ZrWO₅ [I4mm] by CHGNet 0.3.0 (machine-learned potential) => cell volume 280.7 Å³, number of formula units Z 2, volume per atom 20.05 Å³
Sr4Pd5Zn3 [Pm] by DFT-r2SCAN => unit cell volume (12 atoms) 266.4 Å³
Ba₂OsH₆ [Fm3̄m] by MACE-MPA-0 (machine-learned potential) => volume of the unit cell (Z = 4) 532.3 Å³, volume per atom 14.79 Å³
Cu₂HgBrCl₂I [P1] by PET-OMat-S (machine-learned potential) => unit cell volume (7 atoms) 200.3 Å³
Ti₂HfBi [P4/mmm] by DFT-PBEsol => conventional cell volume 77.81 Å³, number of atoms in the cell 4
CuCoP [F4̄3m] by MACE-MPA-0 (machine-learned potential) => cell volume V (12 atoms) 146.6 Å³, volume per atom 12.22 Å³
La5Pb2O12 [C2/m] by SevenNet-0 (machine-learned potential) => conventional cell volume (38 atoms) 635.7 Å³, volume per atom 16.73 Å³
Pb₃SnCl₈ [C2] by r2SCAN+rVV10 => conventional cell volume 672.5 Å³, number of formula units Z 2
IrPdCuAl [F4̄3m] by SCAN => unit cell volume (Z = 4) 208.2 Å³
AgInSnTe3Se [P1] by DFT-r2SCAN => volume of the conventional unit cell (7 atoms) 235.5 Å³
Ga₃Al₂P₃S₃ [Pmm2] by DFT-r2SCAN => unit-cell volume (11 atoms) 233.2 Å³
LaY₄Ag [P4/mmm] by DFT-r2SCAN => conventional cell volume (Z = 1) 186.0 Å³